First-principles data

| Formula | Symmetry | Functional | Result |
|---|---|---|---|
| Ti2NbAl2 | P21/m | r2SCAN | unit cell volume 1325 Å³; number of atoms in the cell 80 |
| Ga3BN2P2 | P3m1 | PBEsol | unit cell volume (8 atoms) 108.2 Å³ |
| CH$_3$BrClF | Pnma, no. 62 | r2SCAN+D3(BJ) | unit cell volume (Z = 4) 398.2 Å³ |
| CuMnO2 | P42/mmc | r2SCAN+U | unit cell volume (Z = 2) 96.16 Å³ |
| CuInF6 | P312 | r2SCAN | unit cell volume (8 atoms) 96.96 Å³ |
| LaNi$_2$Si$_3$ (lanthanum nickel silicide) | P6/mmm, no. 191 | PET-OMAD-S (machine-learned potential) | unit cell volume 87.80 Å³; number of atoms in the cell 6; volume per atom 14.63 Å³ |
| Al$_3$BiTe$_2$ (aluminum bismuth telluride) | I4/mmm, no. 139 | optB88-vdW | unit cell volume (Z = 2) 320.0 Å³ |
| gallium arsenide | - | PBEsol | unit cell volume 181.4 Å³; number of atoms in the cell 8; volume per atom 22.67 Å³ |
| Ga7P6As | Cm | GFN1-xTB (tight binding) | unit cell volume 635.6 Å³; number of formula units Z 2 |
| Mg$_3$CdS$_4$ (magnesium cadmium sulfide) | Pmn2$_1$, no. 31 | HSE06 | unit cell volume 373.9 Å³; number of formula units Z 2 |
| LiSrTlCl$_6$ (lithium strontium thallium chloride) | P312, no. 149 | MACE-MPA-0 (machine-learned potential) | unit cell volume (Z = 1) 258.9 Å³; volume per atom 28.77 Å³ |
| aluminum niobate | P2/c, no. 13 | LDA | unit cell volume (Z = 2) 116.7 Å³; volume per atom 9.723 Å³ |